| compound | symmetry | method | result |
|---|---|---|---|
| cesium holmium zinc selenide CsHoZnSe3 | Cmcm | r²SCAN+rVV10 and r²SCAN | Froehlich coupling parameter of the electron polaron 2.11; electron polaron binding energy 46 meV; polaron mass for electrons 0.93 m_e; Fröhlich α (holes) 2.25; E_bind of the hole polaron 49 meV; hole polaron effective mass 1.1 m_e |
| BaSr2GaO4F | I4/mcm | r²SCAN | Froehlich coupling parameter of the electron polaron 2.34; electron polaron binding energy 125 meV; polaron mass for electrons 0.65 m_e; Fröhlich α (holes) 6.34; effective LO phonon energy ħω_LO 52 meV |
| CaB6O10 | P21/c | r²SCAN | Froehlich coupling parameter of the electron polaron 2.45; electron polaron binding energy 203 meV; polaron mass for electrons 1.1 m_e; Fröhlich α (holes) 11.4; effective LO phonon energy ħω_LO 80 meV |
| barium titanium antimonide Ba4TiSb4 | P4_2/nmc | r²SCAN+rVV10 and r²SCAN | Froehlich coupling parameter of the electron polaron 1.15; electron polaron binding energy 19 meV; polaron mass for electrons 0.75 m_e; Fröhlich α (holes) 1.19; E_bind of the hole polaron 20 meV; hole polaron effective mass 0.88 m_e |
| AsPO5 | P2_12_12_1 | r²SCAN | Froehlich coupling parameter of the electron polaron 1.84; electron polaron binding energy 164 meV; polaron mass for electrons 0.74 m_e; Fröhlich α (holes) 7.22; effective LO phonon energy ħω_LO 87 meV |
| Rb2O2H2SeCl4 | Cmc2_1 | r²SCAN | Froehlich coupling parameter of the electron polaron 5.92; Fröhlich α (holes) 7.63; effective LO phonon energy ħω_LO 28 meV |
| SrTaAsO6 | P312 | r²SCAN | Froehlich coupling parameter of the electron polaron 2.74; electron polaron binding energy 170 meV; polaron mass for electrons 1.2 m_e; Fröhlich α (holes) 8.57; effective LO phonon energy ħω_LO 62 meV |
| La4N2S3 | C2/m | r²SCAN+rVV10 and r²SCAN | Froehlich coupling parameter of the electron polaron 2.17; electron polaron binding energy 103 meV; polaron mass for electrons 1.7 m_e; Fröhlich α (holes) 2.55; E_bind of the hole polaron 122 meV; effective LO phonon energy ħω_LO 46 meV |
| silver rhodium fluoride AgRhF4 | C2/c | r²SCAN | Froehlich coupling parameter of the electron polaron 5.21; electron polaron binding energy 141 meV; polaron mass for electrons 11 m_e; Fröhlich α (holes) 6.66; effective LO phonon energy ħω_LO 25 meV |
| Li2CdSiO4 | Pmn2_1 | r²SCAN | Froehlich coupling parameter of the electron polaron 1.77; electron polaron binding energy 126 meV; polaron mass for electrons 0.60 m_e; Fröhlich α (holes) 4.59; E_bind of the hole polaron 342 meV; effective LO phonon energy ħω_LO 70 meV |
| BaIn2Se2S2 | Cccm | r²SCAN+rVV10 and r²SCAN | Froehlich coupling parameter of the electron polaron 0.992; electron polaron binding energy 27 meV; polaron mass for electrons 0.33 m_e; Fröhlich α (holes) 1.96; E_bind of the hole polaron 54 meV; hole polaron effective mass 1.5 m_e |
| Sr5(PO4)3F | P63/m | r²SCAN | Froehlich coupling parameter of the electron polaron 3.38; electron polaron binding energy 162 meV; polaron mass for electrons 1.0 m_e; effective LO phonon energy ħω_LO 46 meV |
| lead zirconium titanium oxide Pb4Zr3TiO12 | P1 | r²SCAN | Froehlich coupling parameter of the electron polaron 3.92; electron polaron binding energy 244 meV; effective LO phonon energy ħω_LO 58 meV |
| low-pressure Mg3BN3 | - | r²SCAN | Froehlich coupling parameter of the electron polaron 1.26; electron polaron binding energy 83 meV; polaron mass for electrons 0.44 m_e; effective LO phonon energy ħω_LO 65 meV |
| Rb2Pt3S4 | Fmmm | r²SCAN+rVV10 and r²SCAN | Froehlich coupling parameter of the electron polaron 1.95; electron polaron binding energy 26 meV; polaron mass for electrons 1.4 m_e; Fröhlich α (holes) 1.90; E_bind of the hole polaron 25 meV; hole polaron effective mass 1.4 m_e |
| Y2GeO5 | Pnma | r²SCAN | Froehlich coupling parameter of the electron polaron 1.85; electron polaron binding energy 136 meV; polaron mass for electrons 0.69 m_e; Fröhlich α (holes) 5.03; E_bind of the hole polaron 386 meV; effective LO phonon energy ħω_LO 72 meV |